Computed values

We ran DFT (r2SCAN) on Gd3NCl6 (P-1) and found that its unit cell volume (20 atoms) is 486.6 Å³.
We ran PET-OMat-S+D3(BJ) (machine-learned potential) on ZrVBr6 (P-31m) and found that its unit-cell volume is 234.9 Å³, its number of formula units Z is 1 and its volume per atom is 29.37 Å³.
When Cs4CrSiBr12 (R-3m) is calculated with DFT (PBEsol), the unit cell volume (hexagonal axes, Z = 3) is 1762 Å³.
We ran DFT (r2SCAN) on NiRhPtGa (I-4m2) and found that its cell volume V is 107.1 Å³, its number of atoms in the cell is 8 and its volume per atom is 13.39 Å³.
When Pd5PtZn6 (Immm) is calculated with DFT (r2SCAN), the volume of the unit cell is 335.0 Å³ and the number of atoms in the cell is 24.
We ran vdW-DF-cx on RbNaCdTe2 (Cccm) and found that its unit cell volume (Z = 4) is 708.1 Å³.
We ran DFT (PBEsol) on MgZnO2 (Pmn21) and found that its cell volume V is 98.79 Å³, its number of formula units Z is 2 and its volume per atom is 12.35 Å³.
When VBr2 (Fd-3m) is calculated with r²SCAN+U, the unit-cell volume (48 atoms) is 1274 Å³.